Simulation summary

crystal & theory & remark & calculated dielectric film band gap (E_g) [eV] \\
\hline
4H-SiC channel with a Ca0.6Er0.4O1.03N0.11 dielectric & dielectric-dependent PBE0 & a learned potential made the glass; 4f levels left out & 3.721 \\